DFT (r2SCAN) gives Ba2Pt6AlAs (R-3m) an energy above hull of 72 meV/atom, a cohesive energy of 5.30 eV/atom, a states at Fermi level of 0.32 per eV per atom, an unenhanced Sommerfeld coefficient of 7.7 mJ/(mol K²), a density of 11.76 g/cm³ and a formation energy with spin-orbit coupling of -0.785 eV/atom.
DFT (r2SCAN) gives Sr2Rh3Sn4 (Fmmm) an energy above hull of 116 meV/atom, a cohesive energy of 4.23 eV/atom, a states at Fermi level of 0.45 per eV per atom, an unenhanced Sommerfeld coefficient of 9.54 mJ/(mol K²), a density of 7.61 g/cm³ and a formation energy with spin-orbit coupling of -0.564 eV/atom.
r²SCAN+rVV10 gives Tl3Pu2HfSe6 (C2/m) an energy above hull of 31 meV/atom, a cohesive energy of 4.41 eV/atom, a states at Fermi level of 0.59 per eV per atom, an unenhanced Sommerfeld coefficient of 16.6 mJ/(mol K²), a density of 8.56 g/cm³ and a formation energy with spin-orbit coupling of -1.237 eV/atom.
DFT (r2SCAN) predicts that ScAlSi (P-62m) has an energy above hull of 54 meV/atom, a cohesive energy of 4.66 eV/atom, a states at Fermi level of 0.38 per eV per atom, an unenhanced Sommerfeld coefficient of 2.70 mJ/(mol K²) and a density of 3.25 g/cm³.
DFT (r2SCAN) gives Sr4AgAuN (Cmcm) an energy above hull of 79 meV/atom, a cohesive energy of 3.14 eV/atom, a states at Fermi level of 0.44 per eV per atom, an unenhanced Sommerfeld coefficient of 7.35 mJ/(mol K²), a density of 5.28 g/cm³ and a formation energy with spin-orbit coupling of -0.530 eV/atom.
DFT (r2SCAN) gives BaSr2Ag3 (P4/mmm) an energy above hull of 55 meV/atom, a cohesive energy of 2.60 eV/atom, a states at Fermi level of 0.79 per eV per atom, an unenhanced Sommerfeld coefficient of 11.22 mJ/(mol K²) and a density of 5.68 g/cm³.
DFT (r2SCAN) predicts that Sr2PtAg3Sn4 (P-4m2) has an energy above hull of 56 meV/atom, a cohesive energy of 3.55 eV/atom, a states at Fermi level of 0.44 per eV per atom, an unenhanced Sommerfeld coefficient of 10.3 mJ/(mol K²), a density of 7.77 g/cm³ and a formation energy with spin-orbit coupling of -0.450 eV/atom.
DFT (r2SCAN) predicts that Sc5SiSe5 (C2/m) has an energy above hull of 1 meV/atom, a cohesive energy of 5.16 eV/atom, a states at Fermi level of 0.23 per eV per atom, an unenhanced Sommerfeld coefficient of 5.9 mJ/(mol K²) and a density of 4.44 g/cm³.
DFT (r2SCAN) gives HfTiPt2 (Amm2) an energy above hull of 34 meV/atom, a cohesive energy of 6.68 eV/atom, a states at Fermi level of 0.41 per eV per atom, an unenhanced Sommerfeld coefficient of 3.92 mJ/(mol K²), a density of 14.61 g/cm³ and a formation energy with spin-orbit coupling of -1.074 eV/atom.
DFT (r2SCAN) predicts that Ti3MnNi2Al3 (P-62m) has an energy above hull of 129 meV/atom, a cohesive energy of 4.54 eV/atom, a states at Fermi level of 0.68 per eV per atom, an unenhanced Sommerfeld coefficient of 14.49 mJ/(mol K²) and a density of 5.24 g/cm³.
DFT (r2SCAN) gives FeCo5Ir6 (P2/m) an energy above hull of 74 meV/atom, a cohesive energy of 5.89 eV/atom, a states at Fermi level of 0.78 per eV per atom, an unenhanced Sommerfeld coefficient of 22.1 mJ/(mol K²), a density of 16.3 g/cm³ and a formation energy with spin-orbit coupling of 0.022 eV/atom.
DFT (r2SCAN) gives Ca2Pd3GeSi4 (P-4m2) an energy above hull of 75 meV/atom, a cohesive energy of 4.52 eV/atom, a states at Fermi level of 0.30 per eV per atom, an unenhanced Sommerfeld coefficient of 7.2 mJ/(mol K²) and a density of 5.50 g/cm³.
DFT (r2SCAN) gives LaCoGa (Pnma) an energy above hull of 89 meV/atom, a cohesive energy of 4.20 eV/atom, a states at Fermi level of 0.59 per eV per atom, an unenhanced Sommerfeld coefficient of 4.20 mJ/(mol K²) and a density of 7.38 g/cm³.
DFT (r2SCAN) gives Sc4GeBiSe2 (P2/m) an energy above hull of 62 meV/atom, a cohesive energy of 4.77 eV/atom, a states at Fermi level of 0.30 per eV per atom, an unenhanced Sommerfeld coefficient of 5.68 mJ/(mol K²), a density of 5.76 g/cm³ and a formation energy with spin-orbit coupling of -1.348 eV/atom.
r²SCAN+rVV10 gives Tl4Ce3InS8 (R-3m) an energy above hull of 37 meV/atom, a cohesive energy of 4.51 eV/atom, a states at Fermi level of 0.32 per eV per atom, an unenhanced Sommerfeld coefficient of 12.2 mJ/(mol K²), a density of 6.17 g/cm³ and a formation energy with spin-orbit coupling of -1.359 eV/atom.
DFT (r2SCAN) predicts that Ti2MoGe (P4/mmm) has an energy above hull of 70 meV/atom, a cohesive energy of 5.20 eV/atom, a states at Fermi level of 0.41 per eV per atom, an unenhanced Sommerfeld coefficient of 3.88 mJ/(mol K²) and a density of 7.13 g/cm³.